| crystal | symmetry | case | theory | remark | formation energy (E$_{F}$ = E$_{g}$/2) [eV] |
|---|---|---|---|---|---|
| GaTeCl | Pnnm, orthorhombic | point defect H$_{\mathrm{i}}$, in the growth environment that most promotes this defect | r²SCAN+rVV10 with HSE06 band edges | - | 1.78 |
| BaTe$_{2}$O$_{6}$ | Cmcm, orthorhombic | point defect F$_{\mathrm{O}}$, 4c site at fractional coordinates (0, 0.73, 0.25), growth optimized for forming this defect | r²SCAN with HSE06 band edges | further charges may be stable | 0.13 |
| CdAg$_{2}$SiSe$_{2}$S$_{2}$ | C2, monoclinic | point defect N$_{\mathrm{S}}$, in the growth environment that most promotes this defect | r²SCAN with HSE06 band edges | - | 2.67 |
| Ag2CdGeS4 | Pmn21 | Cd on Ag's site, in the growth that favours it most | r²SCAN with HSE06 band edges | further charges may be stable | 0.12 |
| orthorhombic InLiSe$_{2}$ | - | point defect Li$_{\mathrm{In}}$, in the growth environment that most promotes this defect | r²SCAN+rVV10 with HSE06 band edges | - | 1.29 |
| wurtz-stannite CdLi$_{2}$SiS$_{4}$ | - | point defect V$_{\mathrm{Li}}$, in the growth environment that most promotes this defect | r²SCAN with HSE06 band edges | further charges may be stable | 0.35 |
| SnAu$_{3}$P$_{7}$ | P2$_{1}$/m, monoclinic | point defect Ge$_{\mathrm{P}}$, Wyckoff 2e, fractional coordinates (0.26, 0.25, 0.71), defect formation energy minimized over allowed chemical potentials | r²SCAN with HSE06 band edges | - | 0.29 |
| Ga2Si2O7 | P21/c | F on O's site, site 4e at 0.3 0.51 0.15, in the growth that favours it most | r²SCAN with HSE06 band edges | - | -0.01 |
| Ho$_{3}$TbS$_{6}$ | P2$_{1}$/m, monoclinic | point defect F$_{\mathrm{S}}$, Wyckoff 2e, fractional coordinates (0.81, 0.25, 0.25), defect formation energy minimized over allowed chemical potentials | r²SCAN with HSE06 band edges | - | -0.25 |
| SbO(AsO4) | P212121 | interstitial Sb, in the growth that favours it most | r²SCAN with HSE06 band edges | further charges may be stable | 0.92 |
| ZrBaO$_{3}$ | I4/mcm, tetragonal | point defect F$_{\mathrm{O}}$, 4a site (0, 0, 0.25), most favorable growth conditions for the defect | r²SCAN with HSE06 band edges | further charges may be stable | -1.37 |
| CaCu2O4 | I41/a | interstitial O, in equilibrium with the phases into which the crystal would decompose | r²SCAN with HSE06 band edges | - | 2.67 |